* SbTe2Se6 [C2/m]: r2SCAN+rVV10 plasma frequency along a 1.84 eV, plasma frequency along b 2.21 eV, plasma frequency along c 1.79 eV, highest plasma frequency of any direction 2.21 eV
* Sn₄As₃ [R-3m, rhombohedral]: r2SCAN+rVV10 plasma frequency along a 5.59 eV, plasma frequency along b 5.59 eV, plasma frequency along c 3.86 eV, highest plasma frequency of any direction 5.59 eV